Calculated properties

formula; space group; theory; result
Cu2C5NH4SBr; Pc; r²SCAN; "2p orbital population per C atom (occupied states) 2.6; centre of gravity of the occupied C 2p states with respect to the top of the valence band -6.29 eV; 3p orbital population per S atom (occupied states) 4.5; centre of gravity of the occupied S 3p states with respect to the top of the valence band -4.73 eV; 4p orbital population per Br atom (occupied states) 5.6; centre of gravity of the occupied Br 4p states with respect to the top of the valence band -3.60 eV"
rhombohedral Na₆OBr₄; R3̄c, rhombohedral; r²SCAN; hole mass parallel to the c-axis 0.81 m₀
triclinic BaAs₂F₁₂; P1̄, triclinic; r²SCAN+rVV10; compression modulus 25 GPa
tetragonal SrBa₄F₁₀; I4/m, tetragonal; r²SCAN; "5p orbital population per Ba atom (occupied states) 5.9; centre of gravity of the occupied Ba 5p states with respect to the top of the valence band -8.05 eV; 2p orbital population per F atom (occupied states) 5.8; centre of gravity of the occupied F 2p states with respect to the top of the valence band -0.65 eV"